First-principles data

Compound & Space group & System & Method & Remark & Result \\
\hline
Mg5IrPt4 & P4/mmm & neutral Mg-on-Pt antisite (next to 8 Mg and 6 Pt), 40-atom cell & r²SCAN & doubtful: the result may have an error that comes from the set-up or the analysis & average outward displacement of the defect's nearest neighbors 0.055 Å \\
In2 Mg4 N1(110) slab & I4_1/amd & d_slab = 7.7 Å & LDA & - & workfunction 3.84 eV \\
Hf1 Mg2 N6 Zr3 & C2/m & - & r²SCAN & - & number of 5d electrons per hafnium atom in filled states 2.2; centroid of the occupied Hf 5d PDOS (E_F = 0) -4.79 eV; number of 4d electrons per zirconium atom in filled states 2.3; centroid of the occupied Zr 4d PDOS (E_F = 0) -4.60 eV; number of 2p electrons per nitrogen atom in filled states 4.4; centroid of the occupied N 2p PDOS (E_F = 0) -4.67 eV \\
Au1 Na5 P2 & P6_3/mmc & - & r²SCAN & - & formation enthalpy -0.53 eV per atom \\
In1 O3 Si1 & C2/c & - & r²SCAN & - & mean atomic volume 12.7 Å³ per atom \\
amorphous Si69Ba31 oxynitride with 50% N & - & - & r²SCAN+rVV10 & a learned potential made the glass; this method failed its lab check; its conductivities tend to be low & Allen–Feldman κ at 100 K 0.301 W/m·K; Allen–Feldman κ at 150 K 0.421 W/m·K; Allen–Feldman κ at 200 K 0.509 W/m·K; Allen–Feldman κ at 250 K 0.574 W/m·K; Allen–Feldman κ at 400 K 0.690 W/m·K; Allen–Feldman κ at 500 K 0.731 W/m·K \\
PuI2Cl & Immm & - & r²SCAN+rVV10 & - & hole eff. mass (in-plane) 7.9 m0; hole DOS effective mass 4.1 m0; effective valence band density of states (300 K) 2e+20 per cm³; spacing between the uppermost valence band and the next one of like spin 0.08 eV; separation of the valence-band edges of the two spin channels 0.99 eV \\
Ta2C(01-11)/GaP(110) & - & - & r²SCAN+rVV10 with HSE06 band edges & this method failed a lab check: a barrier's change between two metals on one substrate & n-type Schottky barrier 0.706 eV; p-type Schottky barrier 1.51 eV \\